We ran PBEsol on Ir2MnGa (space group P4/mmm) and found that its density of electronic states g(E) within roughly 0.2 eV on either side of the Fermi level is 0.670 states/eV per atom, its average electron speed at the Fermi level is 2.739 10⁵ m/s, its spin polarization near the Fermi level is 88.04 % and its largest atomic spin magnetic moment is 3.485 Bohr magnetons.
We ran r²SCAN+rVV10 on Sn3Se4 (space group R-3m) (T/K = 300) (remark: metallic, and in good metals electrons carry most of the heat; the lattice part leaves out scattering by electrons, so may be too high) and found that its κL is 1.8 W/(m K), its monoisotopic lattice thermal conductivity is 1.8 W/(m K), its lattice thermal conductivity including grain-boundary scattering (100 nm grains) is 1.4 W/(m K), its lattice heat diffusivity is 1.1 mm²/s, its volumetric specific heat at constant volume is 1.53 MJ/(m³ K) and its anharmonic linewidth/frequency (heat-capacity-weighted, %) is 2.3.
We ran r2SCAN on Ba5AgIn4 (space group P4/mmm) and found that its bare conduction-electron plasma energy Ep is 3.77 eV, its minimum principal-axis bare plasma energy ħω_p,min is 3.09 eV, its lowest plasmon energy is 9.09 eV, its localized surface plasmon resonance quality factor −ε1/ε2 at 633 nm is 0.51, its solar absorptivity of the opaque material is 38 % and its daylight transmittance of a 10 nm film is 35 %.
When Ti2Co3Al (space group Cmmm) is calculated with PBEsol, the formation enthalpy is -0.5 eV per atom.